Calculated properties

According to r2SCAN+rVV10, CsTbMgTe$_{3}$ (#63) has a conventional cell volume of 895.0 Å³ and a number of formula units Z of 4. At the r²SCAN level, RaTi$_{2}$Sb$_{2}$ (#139) shows a volume of the conventional unit cell (10 atoms) of 295.8 Å³. According to r²SCAN, Sn$_{4}$PbSe$_{5}$ (#87) has a unit cell volume of 555.2 Å³ and a number of formula units Z of 2. According to LDA, YRh$_{2}$Zn$_{3}$ (#191) has a unit cell volume of 94.63 Å³ and a number of formula units Z of 1. At the r2SCAN+D3(BJ) level, BaSrCd2O2S2 (P3m1) shows a cell volume V of 179.2 Å³ and a number of atoms in the cell of 8. At the r2SCAN+rVV10 level, ZrSnO$_{3}$ (#167) shows a unit cell volume (hexagonal axes, 30 atoms) of 412.8 Å³. At the r²SCAN level, PtIr$_{2}$CuAl$_{4}$ (#99) shows a volume of the conventional unit cell (8 atoms) of 108.2 Å³. According to SevenNet-0 (machine-learned potential), Na$_{4}$SnO$_{3}$ (#9) has a volume of the unit cell (32 atoms) of 552.9 Å³. According to WC, Nb$_{3}$WMo$_{4}$ (#123) has a cell volume V of 130.1 Å³, a number of formula units Z of 1 and a volume per atom of 16.27 Å³. According to r²SCAN, hexagonal Mn$_{5}$Si$_{3}$ (#193) has a conventional cell volume (Z = 2) of 202.4 Å³. At the GGA-PBE level, BiFeO$_{2}$S (#99) (remark: not the ground state) shows a volume of the unit cell of 84.48 Å³ and a number of formula units Z of 1. According to GGA-PBE, ordered K$_{0.5}$Li$_{0.5}$NbO$_{3}$ (#146) has a unit cell volume (hexagonal axes) of 391.8 Å³ and a number of atoms in the cell of 30. According to HSE06+D3, orthoferrite YFeO$_{3}$ has a cell volume V of 219.6 Å³, a number of formula units Z of 4 and a volume per atom of 10.98 Å³. According to PBE+D3(BJ), ordered Bi$_{2}$Se$_{2.5}$S$_{0.5}$ (#6) has a volume of the conventional unit cell of 278.1 Å³, a number of atoms in the cell of 10 and a volume per atom of 27.81 Å³. According to GGA-PBE, cesium orthovanadate (Cs$_{3}$VO$_{4}$) (#31) has a unit cell volume (Z = 2) of 427.4 Å³. According to r²SCAN, stillwellite-type BaBAsO$_{5}$ has a unit-cell volume of 330.5 Å³ and a number of atoms in the cell of 24. At the PET-OMAD-S (machine-learned potential) level, Ge5SnSe4Te2 (Pmm2) shows a cell volume of 284.3 Å³ and a number of formula units Z of 1. According to GGA-PBEsol, strontium sulfite (SrSO$_{3}$) (#11) has a unit cell volume of 139.0 Å³ and a number of formula units Z of 2. At the r²SCAN level, InBiSe$_{2}$ (#160) shows a cell volume (hexagonal axes, Z = 3) of 363.8 Å³. According to LDA, PbRuO$_{3}$ (#11) has a cell volume V of 124.8 Å³, a number of atoms in the cell of 10 and a volume per atom of 12.48 Å³. According to EAM (force field), body-centered cubic nickel has a unit cell volume of 22.10 Å³ and a number of atoms in the cell of 2. According to HSE06, Ba$_{3}$AuBiI$_{2}$ (#123) has a unit cell volume (7 atoms) of 345.7 Å³ and a volume per atom of 49.39 Å³. At the r²SCAN level, Sc$_{2}$SiP (#63) shows a unit cell volume of 297.4 Å³ and a number of formula units Z of 4. According to r²SCAN, MoZn$_{4}$Cd$_{2}$ (#139) has a cell volume V (Z = 2) of 248.5 Å³. At the r²SCAN level, ordered Ti$_{2}$Ni$_{2}$InSb$_{0.5}$P$_{0.5}$ (#82) shows a unit cell volume of 389.9 Å³ and a number of atoms in the cell of 24. According to GGA-PBEsol, YTi$_{2}$S$_{4}$I (#123) has a cell volume V (8 atoms) of 196.4 Å³. According to r²SCAN, Sr$_{2}$LaBiO$_{6}$ (#14) has a unit cell volume (Z = 2) of 317.8 Å³. At the LDA level, AuAgCl$_{6}$ (#149) shows a volume of the unit cell of 171.6 Å³ and a number of atoms in the cell of 8. At the GGA-PBEsol level, scandium phosphate (ScPO$_{4}$) (#14) shows a unit cell volume (12 atoms) of 110.6 Å³. According to BLYP, AuBiSe2 (P3m1) (remark: doubtful: it relaxed to a cell whose proportions differ from the given one's by over 8%) has a unit cell volume of 156.1 Å³ and a number of formula units Z of 1. According to PET-OMat-S (machine-learned potential), C15 ZrV$_{2}$ (#227) has a unit cell volume of 396.8 Å³, a number of formula units Z of 8 and a volume per atom of 16.53 Å³. At the HSE06 level, MoSi2-type Ti$_{2}$Pd (#139) shows a volume of the conventional unit cell of 95.18 Å³, a number of atoms in the cell of 6 and a volume per atom of 15.86 Å³.